With r2SCAN, we obtain for Sr2Pt3InGe4 in #115 a Ge 4s orbital occupancy per atom of 1.5, an occupied Ge 4s band center relative to the Fermi level of -8.84 eV, a Ge 4p orbital occupancy per atom of 3.0 and an occupied Ge 4p band center relative to the Fermi level of -3.40 eV.
Calculations on BaEu2I6 in #162 with r2SCAN+rVV10 yield a shortest Eu–I distance of 3.23 Å and a shortest Ba–I distance of 3.43 Å.
Calculations on SrLaLiSSe2 in #63 with PBEsol yield a one-third of the trace of the high-frequency dielectric tensor of 6.345 and a direction-averaged n(0) of 2.519.
With PBEsol, we obtain for YIrAl2 in #63 a min. optical phonon freq. at Γ (imag. as negative) of 93.68 cm^-1.
With PBE, we obtain for orthorhombic silicon disulfide a computed band gap Eg of 3.10 eV.
With HSE06, we obtain for Zr2TiNi in #123 a min. optical phonon freq. at Γ (imag. as negative) of 113.4 cm^-1.
With HSE06, we obtain for NaCd2ScF8 in #65 a computed min. direct gap of 6.63 eV and a computed band gap in the presence of spin-orbit coupling of 6.59 eV.
Calculations on hcp Ag in P63/mmc with LDA yield a DOS within ~0.4 eV of EF of 0.296 states/eV per atom.
With r2SCAN+rVV10, we obtain for Rb2Y2PaS6 in C2/m an effective mass of holes at 2° to the a-axis of 30 mₑ.
Calculations on a (100)-oriented surface of half-Heusler HoPdBi (top layer half a plane of Pd, then HoBi) with r2SCAN yield a direction-averaged surface stress (tensile positive) of 0.7 N/m.
With LDA, we obtain for SrCa2LaRu in #123 an average volume per atom of 33.1 Å³ per atom.
Calculations on Li2Al2SiO6 in #21 with HSE06 yield a computed band gap Eg of 6.41 eV.
With r2SCAN, we obtain for Sr2Pd4Ga3Ge in #115 an average net Bader charge per Sr atom of 1.42 e, an average net Bader charge per Pd atom of -0.85 e, an average net Bader charge per Ga atom of 0.22 e and an average net Bader charge per Ge atom of -0.08 e.
With PET-OMAD-S (machine-learned potential), we obtain for HfTa3CN2 in #44 a formation energy of -1.12 eV atom⁻¹.
With r2SCAN, we obtain for V6WMo5 in #71 a shear modulus of 65.2 GPa, a Young's modulus E of 179 GPa, a ν of 0.38, a density of 9.37 g/cm^3, a modulus of hydrostatic compression of 240 GPa and a universal anisotropy index A^U of 1.3.
Calculations on CdTa2O6 in P42/mnm with LDA yield a computed direct band gap of 2.664 eV.